formula	space group	method	result
Ni₃AgN	Pm3̄m	DFT-r2SCAN	single-crystal elastic constant C11 328 GPa; single-crystal elastic constant C12 147 GPa; single-crystal elastic constant C44 66.6 GPa
KGdSiS₄	P2₁	r²SCAN+rVV10	single-crystal elastic constant C11 76.9 GPa; single-crystal elastic constant C12 16.2 GPa; single-crystal elastic constant C13 14.9 GPa; single-crystal elastic constant C22 70.9 GPa; single-crystal elastic constant C23 10.5 GPa; single-crystal elastic constant C33 45.3 GPa
Sc₅SeS₄	R3̄m	DFT-r2SCAN	single-crystal elastic constant C11 171 GPa; single-crystal elastic constant C12 55.5 GPa; single-crystal elastic constant C13 79.4 GPa; single-crystal elastic constant C33 150 GPa; single-crystal elastic constant C44 79.9 GPa; single-crystal elastic constant C14 31.8 GPa
SnSbSe3	R3m	r²SCAN+rVV10	single-crystal elastic constant C11 71.5 GPa; single-crystal elastic constant C12 43.5 GPa; single-crystal elastic constant C13 25.9 GPa; single-crystal elastic constant C33 41.5 GPa; single-crystal elastic constant C44 12.4 GPa; single-crystal elastic constant C14 -6.7 GPa
Pb₂Al₂Si₂O₉	Pbcn	DFT-r2SCAN	single-crystal elastic constant C44 75.0 GPa; single-crystal elastic constant C55 64.7 GPa; single-crystal elastic constant C66 60.7 GPa
CsLiCl₂	C2/c	r²SCAN+rVV10	single-crystal elastic constant C46 1.9 GPa
Zr3NbFe8	R3m	DFT-r2SCAN	single-crystal elastic constant C11 264 GPa; single-crystal elastic constant C12 85.8 GPa; single-crystal elastic constant C13 78.7 GPa; single-crystal elastic constant C33 271 GPa; single-crystal elastic constant C44 82.2 GPa; single-crystal elastic constant C14 -9.6 GPa
V₆Rh₅Pt	Immm	DFT-r2SCAN	single-crystal elastic constant C11 293 GPa; single-crystal elastic constant C12 169 GPa; single-crystal elastic constant C13 181 GPa; single-crystal elastic constant C22 389 GPa; single-crystal elastic constant C23 157 GPa; single-crystal elastic constant C33 277 GPa
BaSr₄Ca₈	C2/m	DFT-r2SCAN	single-crystal elastic constant C11 24.1 GPa; single-crystal elastic constant C12 12.7 GPa; single-crystal elastic constant C13 7.0 GPa; single-crystal elastic constant C22 17.9 GPa; single-crystal elastic constant C23 12.4 GPa; single-crystal elastic constant C33 23.7 GPa
Zr₂PdGe₂	C2/m	DFT-r2SCAN	single-crystal elastic constant C46 9.3 GPa
K2Fe2O(BO3)2	P321	r²SCAN+U	single-crystal elastic constant C11 98.4 GPa; single-crystal elastic constant C12 41.9 GPa; single-crystal elastic constant C13 30.4 GPa; single-crystal elastic constant C33 54.2 GPa; single-crystal elastic constant C44 11.4 GPa; single-crystal elastic constant C14 -2.5 GPa
RhPt2Zn5	I4/mmm	DFT-r2SCAN	single-crystal elastic constant C11 234 GPa; single-crystal elastic constant C12 147 GPa; single-crystal elastic constant C13 137 GPa; single-crystal elastic constant C33 202 GPa; single-crystal elastic constant C44 78.8 GPa; single-crystal elastic constant C66 109 GPa
Ca₃CuSi₃	C2/m	DFT-r2SCAN	single-crystal elastic constant C46 4.2 GPa
KZn₂(HPO₄)(PO₄)	P1̄	DFT-r2SCAN	single-crystal elastic constant C44 20.4 GPa; single-crystal elastic constant C55 17.7 GPa; single-crystal elastic constant C66 14.1 GPa; single-crystal elastic constant C14 3.1 GPa; single-crystal elastic constant C15 -7.0 GPa; single-crystal elastic constant C16 1.1 GPa
CaAg₂Au₂	I4/mmm	DFT-r2SCAN	single-crystal elastic constant C11 83.3 GPa; single-crystal elastic constant C12 77.2 GPa; single-crystal elastic constant C13 70.0 GPa; single-crystal elastic constant C33 136 GPa; single-crystal elastic constant C44 24.6 GPa; single-crystal elastic constant C66 37.3 GPa
Ag₃Bi₃ZrSe₈	R3̄m	r²SCAN+rVV10	single-crystal elastic constant C11 102 GPa; single-crystal elastic constant C12 40.4 GPa; single-crystal elastic constant C13 42.0 GPa; single-crystal elastic constant C33 66.9 GPa; single-crystal elastic constant C44 17.6 GPa; single-crystal elastic constant C14 -6.6 GPa
Tl2Zn(H2P2O7)2·2H2O	P-1	DFT-r2SCAN	single-crystal elastic constant C24 3.1 GPa; single-crystal elastic constant C25 2.2 GPa; single-crystal elastic constant C26 -2.0 GPa; single-crystal elastic constant C34 5.3 GPa; single-crystal elastic constant C35 3.6 GPa; single-crystal elastic constant C36 0.2 GPa
PtCuIn	P4/nmm	DFT-r2SCAN	single-crystal elastic constant C11 161 GPa; single-crystal elastic constant C12 136 GPa; single-crystal elastic constant C13 119 GPa; single-crystal elastic constant C33 179 GPa; single-crystal elastic constant C44 19.8 GPa; single-crystal elastic constant C66 46.5 GPa
Mg₆CuIn	I4/mmm	DFT-r2SCAN	single-crystal elastic constant C11 68.1 GPa; single-crystal elastic constant C12 24.7 GPa; single-crystal elastic constant C13 44.7 GPa; single-crystal elastic constant C33 54.8 GPa; single-crystal elastic constant C44 30.0 GPa; single-crystal elastic constant C66 26.4 GPa
SrMg₆Ga₂	P4/mmm	DFT-r2SCAN	single-crystal elastic constant C11 73.4 GPa; single-crystal elastic constant C12 19.9 GPa; single-crystal elastic constant C13 34.3 GPa; single-crystal elastic constant C33 54.6 GPa; single-crystal elastic constant C44 37.1 GPa; single-crystal elastic constant C66 32.6 GPa
SnSe	P2₁/m	r²SCAN+rVV10	single-crystal elastic constant C11 33.7 GPa; single-crystal elastic constant C12 33.2 GPa; single-crystal elastic constant C13 18.5 GPa; single-crystal elastic constant C22 77.1 GPa; single-crystal elastic constant C23 8.2 GPa; single-crystal elastic constant C33 61.1 GPa
Y2TaPt4Si3	P-4m2	DFT-r2SCAN	single-crystal elastic constant C11 242 GPa; single-crystal elastic constant C12 101 GPa; single-crystal elastic constant C13 155 GPa; single-crystal elastic constant C33 245 GPa; single-crystal elastic constant C44 60.8 GPa; single-crystal elastic constant C66 24.3 GPa
RhGeSe₄	C2/m	r²SCAN+rVV10	single-crystal elastic constant C44 38.7 GPa; single-crystal elastic constant C55 32.1 GPa; single-crystal elastic constant C66 31.3 GPa; single-crystal elastic constant C15 -9.0 GPa; single-crystal elastic constant C25 -13.0 GPa; single-crystal elastic constant C35 -36.4 GPa
Ag₃ZnGaAl	P2₁/m	DFT-r2SCAN	single-crystal elastic constant C44 24.8 GPa; single-crystal elastic constant C55 36.4 GPa; single-crystal elastic constant C66 6.2 GPa; single-crystal elastic constant C15 -13.9 GPa; single-crystal elastic constant C25 8.8 GPa; single-crystal elastic constant C35 -4.8 GPa
Sc₂Hf	C2/m	DFT-r2SCAN	single-crystal elastic constant C46 -0.9 GPa
C₄H₈N₂OS	P2₁/c	r²SCAN+rVV10	single-crystal elastic constant C46 3.7 GPa
YMg₁₄Al	Amm2	DFT-r2SCAN	single-crystal elastic constant C44 7.8 GPa; single-crystal elastic constant C55 20.0 GPa; single-crystal elastic constant C66 18.3 GPa
Cu₂Al₂SeS₃	C2	DFT-r2SCAN	single-crystal elastic constant C44 48.5 GPa; single-crystal elastic constant C55 32.4 GPa; single-crystal elastic constant C66 50.5 GPa; single-crystal elastic constant C15 -12.3 GPa; single-crystal elastic constant C25 1.3 GPa; single-crystal elastic constant C35 14.9 GPa
FeCo₃	P2/m	DFT-r2SCAN	single-crystal elastic constant C11 349 GPa; single-crystal elastic constant C12 141 GPa; single-crystal elastic constant C13 118 GPa; single-crystal elastic constant C22 377 GPa; single-crystal elastic constant C23 87.5 GPa; single-crystal elastic constant C33 400 GPa
YbPt	Pnma	DFT-r2SCAN	single-crystal elastic constant C11 116 GPa; single-crystal elastic constant C12 80.8 GPa; single-crystal elastic constant C13 60.0 GPa; single-crystal elastic constant C22 139 GPa; single-crystal elastic constant C23 89.3 GPa; single-crystal elastic constant C33 150 GPa
TbCrO₃	Pnma	r²SCAN+U	single-crystal elastic constant C44 95.0 GPa; single-crystal elastic constant C55 122 GPa; single-crystal elastic constant C66 124 GPa
Ca₂BN₂H	Pnma	DFT-r2SCAN	single-crystal elastic constant C44 10.2 GPa; single-crystal elastic constant C55 37.3 GPa; single-crystal elastic constant C66 33.4 GPa